{"compound": "Ta2C", "space_group": "Pbcn", "method": "r2SCAN", "C_V at 50 K [J/(mol K)]": 14.1, "C_V at 100 K [J/(mol K)]": 34.5, "C_V at 200 K [J/(mol K)]": 50.4, "C_V at 298 K [J/(mol K)]": 59.4, "C_V at 600 K [J/(mol K)]": 69.9, "C_V at 1000 K [J/(mol K)]": 72.9, "expt.": "Ta2C (P-3m1): heat capacity 60.95 J/(mol K) (298.15 K)"}
{"compound": "CoCuSn2", "space_group": "P-3m1", "method": "PBEsol+DMFT", "Sommerfeld parameter γ [mJ/(mol K²)]": 7.576}
{"compound": "Na8TiAs4", "space_group": "Fd-3m, no. 227", "method": "r2SCAN", "C_V at 50 K [J/(mol K)]": 107, "C_V at 100 K [J/(mol K)]": 222, "C_V at 200 K [J/(mol K)]": 291, "C_V at 298 K [J/(mol K)]": 308, "C_V at 600 K [J/(mol K)]": 320, "C_V at 1000 K [J/(mol K)]": 322}
{"compound": "ScHf2Co", "space_group": "Pnma, no. 62", "method": "r2SCAN", "E above hull [meV/atom]": 86, "cohesive energy [eV/atom]": 5.49, "density of states at the Fermi level [per eV per atom]": 0.87, "band value of the electronic specific heat coefficient [mJ/(mol K²)]": 8.16, "mass per unit volume [g/cm³]": 9.78, "heat of formation with spin-orbit effects included [eV/atom]": -0.128}
{"compound": "ordered Ge0.75Si0.25", "space_group": "P-4m2, no. 115", "method": "r2SCAN", "phonon entropy at 50 K [J/(mol K)]": 2.5, "phonon entropy at 100 K [J/(mol K)]": 8.4, "phonon entropy at 200 K [J/(mol K)]": 19.5, "phonon entropy at 298 K [J/(mol K)]": 27.9, "phonon entropy at 600 K [J/(mol K)]": 44.2, "phonon entropy at 1000 K [J/(mol K)]": 56.7}
{"compound": "Ca2PdCu4Ge3", "space_group": "P-4m2, no. 115", "method": "r2SCAN", "E above hull [meV/atom]": 73, "cohesive energy [eV/atom]": 3.93, "density of states at the Fermi level [per eV per atom]": 0.38, "band value of the electronic specific heat coefficient [mJ/(mol K²)]": 8.9, "mass per unit volume [g/cm³]": 6.37}
{"compound": "Ti3Pd", "space_group": "Pm-3n", "method": "PBEsol", "lowest Γ-point phonon frequency excluding acoustic modes (imaginary reported as negative) [cm-1]": 137.2, "coefficient of linear expansion at 300 K averaged over the three principal axes [ppm/K]": 9.584, "Grüneisen coefficient at a temperature of 300 K": 1.677, "C_p at 300 K [J/(mol K)]": 98.40, "standard entropy at 298.15 K [J/(mol K)]": 127.32}
{"compound": "Fe6Ga5", "space_group": "C2/m, no. 12", "method": "r2SCAN", "E above hull [meV/atom]": 10, "cohesive energy [eV/atom]": 3.94, "density of states at the Fermi level [per eV per atom]": 0.41, "band value of the electronic specific heat coefficient [mJ/(mol K²)]": 10.6, "mass per unit volume [g/cm³]": 7.85}